Computed values

Within G0W0@r²SCAN, In2AsP (P-4m2) is found to have a least direct gap by G0W0 from r2SCAN of 0.83 eV and an excess of the least direct gap over the band gap by G0W0 from r2SCAN of 0.00 eV.
HfAu5 (Cmmm) was studied in DFT-PBEsol, where its elastic Debye temperature equals 180.8 K.
CsSr(N3)3 (C2/c) was studied in r²SCAN shifted to the HSE06 gap, where its refractive index at 589 nm (at 45° from a) equals 1.60, its refractive index at 589 nm (at 15° from c) equals 1.71 and its refractive index at 589 nm (along b) equals 2.26.
Within r²SCAN+U, the titanium vanadium oxide TiV2O4 (Imma) is found to have a density of 4.59 g/cm³.
Within LAK, the lithium copper titanium sulfide LiCu3TiS4 (P-43m) is found to have a volume of 19.1 Å³/atom.
Within DFT (r2SCAN), Ga6Al4AsN3P6 (C2) is found to have a mean electron effective mass of 0.19 m_e.
Within r²SCAN+D3(BJ), C4H7I2NS2 (Cc) is found to have a shortest distance from I to its first shell of neighbours of 2.649 Å and a longest distance from I to its first shell of neighbours of 3.271 Å.
Within DFT (r2SCAN), the barium europium gallium oxide BaEuGa4O8 (Imm2) is found to have a states at the Fermi level per eV per atom of its element (Ba 5d) of 0.003, a states at the Fermi level per eV per atom of its element (Eu 5d) of 0.012, a states at the Fermi level per eV per atom of its element (Eu 4f) of 3.77, a states at the Fermi level per eV per atom of its element (Ga 4s) of 0.007, a states at the Fermi level per eV per atom of its element (Ga 4p) of 0.002 and a states at the Fermi level per eV per atom of its element (O 2p) of 0.005.
the sodium rhodium titanium sulfide Na3RhTi2S6 (C2/m) was studied in DFT (r2SCAN), where its effective density of valence states at 300 K equals 3.3e+19 per cm³, its distance to the next valence band of its spin equals 0.23 eV and its distance to the valence top of the other spin equals 1.46 eV.
amorphous B40Si24Al23Ti13 oxide was studied in r²SCAN+rVV10 (remark: a learned potential made the glass), where its density equals 2.409 g/cm³, its Young's modulus equals 57.659 GPa, its mean coordination of the cations equals 3.811, its mean bond length equals 1.626 Å and its formation energy equals -2.864 eV/atom.
Zr5PdIn4 (P4/mmm) was studied in DFT (r2SCAN), where its electrons per atom (filled shells, In 5p) equals 2.3 and its band centre from the Fermi level (filled shells, In 5p) equals -2.75 eV.
NpIn2Cl4F2 (C2/m) was studied in r²SCAN+rVV10, where its formation energy equals -2.14 eV/atom.
Within r²SCAN+rVV10 shifted to the HSE06 gap, C11H8Cl2N2OZn (C2/c) is found to have an onset of direct absorption at 1 per μm of 4.27 eV, a computed onset above band gap of 0.12 eV, an onset of direct absorption at 10 per μm of 4.76 eV, a direct absorption at 589 nm of 0.00 per μm and an efficiency of an ideal solar cell 0.5 μm thick by direct absorption of 0.0 %.
Within DFT (r2SCAN), a scandium atom occupying a zirconium site in amorphous ZrO (atomic ratio Zr:O = 33.3:66.7) (average over sites, Fermi level at the valence band maximum, referenced to hexagonal close-packed Sc and omega-phase Zr) (remark: the same calculation in HSE06 failed its lab check; a learned potential made the glass) is found to have a formation energy (charge 0) of 2.32 eV and a formation energy (charge -1) of 2.69 eV.
Within DFT (r2SCAN), Au4Sr2Ge3Sb (P-4m2) is found to have a mean Bader basin volume (Sr) of 19.2 Å³, a mean Bader basin volume (Au) of 25.8 Å³, a mean Bader basin volume (Ge) of 19.6 Å³ and a mean Bader basin volume (Sb) of 25.6 Å³.
The 121Sb Mössbauer resonance in Sc2Na2Sb2O (I4/mmm) was studied in DFT (r2SCAN), where its isomer shift against InSb (Sb) equals 1.18 mm/s, its quadrupole coupling (Sb) equals 0.38 mm/s, its field gradient Vzz (Sb) equals -0.87 ×10²¹ V/m² and its field gradient's asymmetry (Sb) equals 0.00.